At the HSE level, monoclinic O3Tl2Zr (P21/m) shows a calculated E_gap of 2.08 eV. According to HSE, trigonal BaCaCdCl6 (P-31c) has a calculated E_gap of 5.92 eV. According to r²SCAN, tetragonal Ag3LaMg2 (P4/mmm) has a calculated E_gap of 0.00 eV. According to HSE, 1T-SiTe2 (P-3m1) has a calculated E_gap of 0.00 eV. At the GW (G₀W₀@HSE06) level, trigonal S5SeW3 (P3m1) shows a calculated E_gap of 1.43 eV. According to HSE, monoclinic Cd2Hg2SSe3 (Pm) (constrained to the Mg2Hg2Se3S lattice) has a calculated E_gap of 0.86 eV. According to HSE, rhombohedral Dy3HfS8Tl3 (R-3m) (remark: 4f levels left out) has a calculated E_gap of 1.75 eV. At the G0W0 with spin-orbit coupling level, monoclinic CdMg2Se3 (Cc) shows a calculated E_gap of 3.43 eV. According to HSE, monoclinic CrLaO6Sb (Cc) has a calculated E_gap of 2.80 eV. At the HSE level, tetragonal AgAlMg2Te4 (I-42m) shows a calculated E_gap of 2.63 eV. At the HSE12 level, orthorhombic Cd3Hg2Se4Te (Imm2) ((100)-plane biaxial strain: -2%) shows a calculated E_gap of 0.80 eV. According to HSE, anhydrous carnotite (KO6UV) has a calculated E_gap of 3.88 eV.